1. Sr0.7Ba2.3V2O8 (R-3m, No. 166), disordered solid solution: r2SCAN energy of mixing 6.0 meV/atom, regular-solution interaction parameter 0.145 eV per shared site, ρ_calc 5.01 g/cm³, relative volume of mixing ΔV_mix/V_Vegard 0.2 %
2. Ni0.875Ge0.125O (Fm-3m, No. 225), disordered solid solution: r2SCAN+U energy of mixing 29.0 meV/atom, regular-solution interaction parameter 0.530 eV per shared site, spin magnetisation per atom 0.00 μ_B/atom, ρ_calc 6.56 g/cm³, relative volume of mixing ΔV_mix/V_Vegard 0.8 %
3. MgSi0.625Ge0.375N2 (Pna21, No. 33), disordered solid solution: r2SCAN energy of mixing 6.3 meV/atom, regular-solution interaction parameter 0.108 eV per shared site, ρ_calc 3.66 g/cm³, relative volume of mixing ΔV_mix/V_Vegard 0.0 %
4. Ni0.75Zn0.25O (Fm-3m, No. 225), disordered solid solution: r2SCAN+U energy of mixing 4.4 meV/atom, regular-solution interaction parameter 0.047 eV per shared site, ρ_calc 6.82 g/cm³, relative volume of mixing ΔV_mix/V_Vegard 0.1 %
5. AgIn0.1Al0.9Te2 (I-42d), random alloy: r2SCAN+rVV10 energy of mixing 0.9 meV/atom, regular-solution interaction parameter 0.039 eV per shared site, ρ_calc 5.42 g/cm³, relative volume of mixing ΔV_mix/V_Vegard 0.0 %
6. SrGa2.5Al1.5O7 (C2/c, No. 15), disordered solid solution: r2SCAN energy of mixing 3.3 meV/atom, regular-solution interaction parameter 0.043 eV per shared site, ρ_calc 4.16 g/cm³, relative volume of mixing ΔV_mix/V_Vegard 0.0 %
7. HfS1.778Se0.222 (P-3m1, No. 164), disordered solid solution: r2SCAN+rVV10 energy of mixing 1.3 meV/atom, regular-solution interaction parameter 0.019 eV per shared site, ρ_calc 6.16 g/cm³, relative volume of mixing ΔV_mix/V_Vegard 0.3 %
8. Ba0.5Sr0.5MoO4 (I41/a), random alloy: r2SCAN energy of mixing 6.7 meV/atom, regular-solution interaction parameter 0.162 eV per shared site, ρ_calc 4.81 g/cm³, relative volume of mixing ΔV_mix/V_Vegard 0.1 %
9. AgIn0.75Al0.25Te2 (I-42d, No. 122), disordered solid solution: r2SCAN+rVV10 energy of mixing 2.0 meV/atom, regular-solution interaction parameter 0.042 eV per shared site, ρ_calc 5.80 g/cm³, relative volume of mixing ΔV_mix/V_Vegard 0.0 %
10. Bi2Te2Se0.867S0.133 (R-3m), random alloy: r2SCAN+rVV10 energy of mixing 0.8 meV/atom, regular-solution interaction parameter 0.036 eV per shared site, ρ_calc 7.54 g/cm³, relative volume of mixing ΔV_mix/V_Vegard -0.2 %
11. Gd2Ti0.25Sn1.75O7 (Fd-3m, No. 227), disordered solid solution: r2SCAN energy of mixing 2.2 meV/atom, regular-solution interaction parameter 0.112 eV per shared site, spin magnetisation per atom 0.00 μ_B/atom, ρ_calc 7.54 g/cm³, relative volume of mixing ΔV_mix/V_Vegard 0.0 %